Computed values

TiTa3Nb3 (No. 11); r²SCAN; wavelength (dip in reflectance): 560 nm; reflectance (dip in reflectance): 45 %
GdYFe2O6 (No. 26); r2SCAN+U; electron effective mass: 4.60 electron masses
LaAg4Al (No. 65); r²SCAN; mean Bader charge (La): 1.56 e; mean Bader charge (Ag): -0.61 e; mean Bader charge (Al): 0.87 e
NaAgTiBr6 (No. 149); r2SCAN+rVV10; mean Bader basin volume (Na): 9.8 Å³; mean Bader basin volume (Ag): 19.5 Å³; mean Bader basin volume (Ti): 9.3 Å³; mean Bader basin volume (Br): 35.7 Å³
Pb2CdPuO6 (No. 12); r²SCAN; distance to the next valence band of its spin: 0.37 eV
Nb3InN (No. 63); r²SCAN; density: 8.45 g/cm³; energy above competing phases: 111 meV/atom; cohesive energy: 5.86 eV/atom; states at Fermi level: 0.63 per eV per atom
CoNi2Sn4 (No. 12); r²SCAN; electrons per atom (filled shells, Sn 5p): 2.7; band centre from the Fermi level (filled shells, Sn 5p): -3.59 eV
Al(111) coating on tetragonal zirconia-type HfO2(001); r2SCAN+rVV10; spacing: 1.88 Å
kesterite Ag2ZnGeS4 (No. 82), H interstitial, in the growth regime where the defect forms most readily; r2SCAN with HSE06 band edges; formation energy with Fermi level in mid gap: 1.43 eV
Fe2Rh5Si (No. 55); r2SCAN+rVV10; formation energy: -0.40 eV per atom
HgPuSnCl6 (No. 149); r2SCAN+rVV10; energy above hull: 185 meV/atom; cohesive energy: 3.26 eV/atom; density: 4.70 g/cm³
IrSiS (No. 14), at T = 600 K; r²SCAN; frequency below which heat is carried (50%): 72 cm-1; frequency below which heat is carried (90%): 113 cm-1
ZrSe2 monolayer on a Ti(10-10) electrode; r2SCAN+rVV10 (remark: the sheet didn't stay whole); unrelaxed work of separation: 2.99 J/m²; spacing: 1.61 Å; work function of the contact: 4.01 eV; change of vacuum level on adding the sheet: 1.10 eV
RbCu3S2 (No. 12); r2SCAN + SOC (remark: The undoped crystal's own electrons and holes change the coefficient by 10 μV/K or more up to 10¹⁹ per cm³ at 900 K, and the second set's often at heavier doping and lower temperature too. Those values hang on the gap, and on giving electrons and holes the same relaxation time. r2SCAN usually makes a gap too narrow. HSE06 gives these bands a gap of 1.54 eV); undoped conductivity over relaxation time (600 K): 0.0035 ×10¹⁸ per Ω m s; undoped conductivity over relaxation time (900 K): 0.074 ×10¹⁸ per Ω m s
VFe2Pt (No. 123); r2SCAN + SOC; orbital moments (spins along c, Pt): 0.040 μB; orbital moments (spins along a, Pt): 0.037 μB
MgFeV(P2O7)2 (P1); r2SCAN+U; mean on site force constant (Mg): 153 N/m; mean on site force constant (Fe): 270 N/m; mean on site force constant (V): 341 N/m; mean on site force constant (P): 1014 N/m; mean on site force constant (O): 371 N/m